Compound & Symmetry & Theory & Unit cell volume [Å³] & Number of formula units Z \\
\hline
ZrSiSe & P4/nmm & PBE+D3(BJ) & 107.8 & 2 \\